Computed values

DFT-r2SCAN predicts that Yb$_2$CoH$_5$ (space group I4mm, tetragonal) has a total magnetic moment per atom of 0.0 μB/atom.
DD-RSH-CAM predicts that antisite La on the Cu sublattice in La$_3$CuGeS$_7$ (space group P6$_3$, hexagonal) (remark: further charges may be stable) has an E(+2/0) - E$_{VBM}$ of 2.67 eV and an E$_{CBM}$ - E(+2/0) of 0.38 eV.
DFT-PBEsol predicts that B$_4$P$_2$AsSb (space group Amm2, orthorhombic) has a lowest zone-center optical phonon frequency (negative if imaginary) of 113.1 cm^-1.
DFT-r2SCAN gives Zr$_2$TaC$_3$ (space group I4/mmm, tetragonal) an average imaginary part of the interband relative permittivity (800–2500 nm) of 9.2.
r2SCAN with HSE06 band edges predicts that TiGe2 on AlGaSb2(001) (remark: this method failed a lab check: a barrier's change between two contacts on one III–V crystal; this method failed a lab check: a barrier's change between two nitrides or other such compounds on Si or Ge) has an n-type SBH of 0.43 eV and a p-type SBH of 0.41 eV.
r2SCAN+rVV10 gives CsZr$_3$F$_{13}$ (space group R-3m, rhombohedral) a density of 4.34 g/cc, an energy above the lowest-energy combination of other phases of 37 meV per atom and a crystal binding energy relative to isolated atoms of 5.75 eV per atom.
DFT-PBEsol gives ordered IrAsSe$_{0.75}$S$_{0.25}$ (space group R3, rhombohedral) a bulk modulus of 177 GPa.
DFT-r2SCAN predicts that Ba$_2$IrO$_6$ (space group Fm-3m, cubic) has a modulus of the Ir atomic spin moment with SO coupling of 0.25 Bohr magnetons and a total spin magnetization with SOC of 0.67 μB per formula unit.
DFT-r2SCAN gives La$_2$PtGa$_7$ (space group P4mm, tetragonal) a La 5d PDOS per atom integrated over occupied states of 2.1, a mean energy of the filled lanthanum 5d states measured from the Fermi level of -2.65 eV, a La 4f PDOS per atom integrated over occupied states of 0.2, a mean energy of the filled lanthanum 4f states measured from the Fermi level of -1.65 eV, a Pt 5d PDOS per atom integrated over occupied states of 8.9 and a mean energy of the filled platinum 5d states measured from the Fermi level of -3.80 eV.
DFT-r2SCAN predicts that Ba4Ir3O10 (space group P21/c) has a modulus of the Ir atomic spin moment with SO coupling of 0.08 Bohr magnetons and a total spin magnetization with SOC of 0.53 μB per formula unit.
DFT-r2SCAN predicts that Ag2Zn(SCN)4 (space group C2/c) has an electron density-of-states effective mass of 1.9 mₑ, an effective density of states for electrons at T = 300 K of 6.5e+19 cm^-3, an energy distance from the lowest conduction band to the next of 0.44 eV, a hole eff. mass of 7.2 mₑ, a DOS effective mass m*$_{DOS}$ (holes) of 7.9 mₑ and an effective density of states for holes at T = 300 K of 5.6e+20 cm^-3.
DFT-r2SCAN gives a self-trapped hole in stannite-type copper cadmium tin sulfide (remark: no self-trapped carrier was found) a stabilisation energy of the self-trapped state of 0.00 eV.
DFT-r2SCAN predicts that YMgPtAu (space group F-43m, cubic) has a Mg–Pt nearest-neighbor distance of 2.94 Å, an Y–Au nearest-neighbor distance of 2.94 Å and an Y–Pt nearest-neighbor distance of 2.94 Å.
DFT-r2SCAN gives Nb2W3Mo2 (space group R-3m) a real dielectric function ε$_1$(633 nm) of -2.8 and an ε$_2$ at 633 nm of 26.
PBEsol+DMFT gives a substitutional Ga impurity at the Fe site in awaruite (Ni$_3$Fe) (1 in 8) a maximum long-time d-shell magnetic moment in the paramagnetic phase of 2.570 Bohr magnetons and a maximum instantaneous local moment of a d shell of 2.784 Bohr magnetons.
r2SCAN+rVV10 predicts that Sr$_2$MgGe$_2$O$_7$(001) surface (space group P-42$_1$m, tetragonal) has a surface formation energy of 1.2 J/m^2.